Calculated properties

Au3Sb2(11-20) [R-3m, rhombohedral], 7.9 Å film; HSE06; work function Φ: 4.74 eV
MgSc3Pd2 [P4/mmm], (110) surface, 7.1 Å film; r2SCAN; work function Φ: 3.63 eV
Li2Hg(11-21) [P6222, hexagonal]; r2SCAN; work function Φ: 3.47 eV
B20 CrSi(110), no spin; PBEsol; work function Φ: 5.01 eV; vs lab value: CrSi (P213): work function 3.47 eV (298 K)
LaPtAuSi2(100) [P4/nmm, tetragonal], 10.8 Å film; r2SCAN+SOC; work function Φ: 4.14 eV
Cu2ScTe3(40-1) [C2/m, monoclinic]; r2SCAN+rVV10; work function Φ: 5.23 eV
Re2C(10-11) [P63/mmc, hexagonal]; r2SCAN; work function Φ: 5.07 eV
SrRu2Ge2(001) [I4/mmm, tetragonal], outermost layer half a plane of Sr, subsurface Ge; r2SCAN; work function Φ: 1.90 eV
PdNi5 [P-6m2], (11-20) surface, 3.8 Å film; HISS; work function Φ: 4.44 eV
Ni2VSn(10-1) [C2/m, monoclinic], outermost layer half a plane of Ni, subsurface VSn; r2SCAN; work function Φ: 4.45 eV
A15 Mo3Sn [Pm-3n], (310) surface; PBEsol; work function Φ: 4.35 eV
Mg2LaZn2, (100)-oriented slab, about 9 Å thick (on the ordered crystal's own axes), with Y for the outermost La; r2SCAN; work function Φ: 3.55 eV
GdZnTl(10-10) [P63/mmc, hexagonal], outermost layer ZnTl, subsurface 2 Gd; r2SCAN; work function Φ: 4.47 eV
Sr2RuIrO6(10-11) [R-3, rhombohedral], outermost layer O, subsurface SrO, O and Ru; r2SCAN; work function Φ: 4.08 eV
Zr5Sn2C3(0001) [R-3m, rhombohedral], outermost layer Zr, subsurface C; r2SCAN; work function Φ: 4.48 eV
Sc5RhGa4(110) [P4/mmm, tetragonal], 9.3 Å film; r2SCAN; work function Φ: 3.81 eV
Sc6O5(131) [C2/m, monoclinic]; r2SCAN; work function Φ: 2.32 eV
Ca3Bi4 [Cmcm], (112) surface; r2SCAN; work function Φ: 3.86 eV
Ta5RhPt4 [P4/mmm], (110) surface, 7.9 Å film; PBEsol; work function Φ: 4.68 eV
Ni4GeAs(111) [Pnma, orthorhombic], no spin; r2SCAN; work function Φ: 4.83 eV
LaGd2Ni9(10-14) [R-3m, rhombohedral]; r2SCAN; work function Φ: 3.18 eV
CoBe5(111) [F-43m, cubic], outermost layer 3 Be, subsurface Co; r2SCAN; work function Φ: 4.59 eV
cubic Laves phase EuPt2(111), outermost layer Eu, subsurface 3 Pt; r2SCAN; work function Φ: 2.00 eV
Li2AuSn2(001) [I41/amd, tetragonal], 14.7 Å film; PBEsol+D3; work function Φ: 3.80 eV